Simulation summary

| crystal | symmetry | method | remark | result |
|---|---|---|---|---|
| Hf2EuSrO6 | Cmmm | DFT (r2SCAN) | - | conventional cell volume 273.6 Å³; number of formula units Z 2 |
| IrNiRu2Sr2As4 | C222 | hybrid DFT (HSE06) | - | conventional cell volume 388.5 Å³; number of atoms in the cell 20 |
| Sc2CdO4 | Fd-3m | DFT (r2SCAN) | - | conventional cell volume 728.6 Å³; number of atoms in the cell 56 |
| Ir8Pd3Hg3CdGa3Al6 | Pmm2 | DFT (r2SCAN) | - | volume of the conventional unit cell 363.1 Å³; number of formula units Z 1; volume per atom 15.13 Å³ |
| CuPtLa2Mg4 | Amm2 | DFT (r2SCAN) | - | unit cell volume (Z = 2) 373.7 Å³ |
| Ag2HgSnS2Te2 | Fmm2 | DFT (PBEsol) | - | conventional cell volume (Z = 4) 900.1 Å³; volume per atom 28.13 Å³ |
| La3Mg | Pm-3m | optB88-vdW | - | conventional cell volume 138.6 Å³; number of atoms in the cell 4 |
| Y4N3 | I4/mmm | DFT (PBEsol) | - | unit-cell volume (14 atoms) 231.1 Å³ |
| CuAg4Br5 | R3m | DFT (PBEsol) | - | cell volume V (hexagonal axes) 815.8 Å³; number of atoms in the cell 30 |
| NiGe | C2/m | hybrid DFT (HSE06) | - | unit cell volume (Z = 8) 210.7 Å³ |
| NiPt2Mo3Si3 | P3m1 | DFT (LDA) | - | volume of the conventional unit cell (Z = 1) 142.2 Å³ |
| α-cristobalite silicon(IV) oxide | P4_32_12 | DFT (PBEsol) | doubtful | unit cell volume (Z = 4) 175.4 Å³ |